First-principles data

1. BaAg2S2 (I41/amd): r²SCAN magnetization M 0.00 μ_B/atom
2. LaH2F (Fm-3m): r²SCAN magnetization M 0.00 μ_B/atom
3. FeRh4Al3 (Im-3m): GGA-PBE magnetization M 0.00 μ_B/atom
4. He2FeZrF6 (I4/mmm): r2SCAN+U magnetization M 0.00 μ_B/atom
5. TcIr3PtBe3 (P4mm): r²SCAN magnetization M 0.00 μ_B/atom
6. RbLuW2O8 (I-4): HSE magnetization M 0.00 μ_B/atom
7. NbTcCl6 (C2): r2SCAN+rVV10 magnetization M 0.00 μ_B/atom
8. H5O2F (P21): r2SCAN+rVV10 magnetization M 0.00 μ_B/atom
9. Lu2Ni3Si (P63/mmc): r²SCAN magnetization M 0.00 μ_B/atom
10. Ca2Mn2CoAs3 (Cmcm): r²SCAN magnetization M 0.00 μ_B/atom
11. β-CdIn2Se4 (I-4): r2SCAN+rVV10 magnetization M 0.00 μ_B/atom
12. EuIr4Al (Cmmm): r²SCAN magnetization M 0.91 μ_B/atom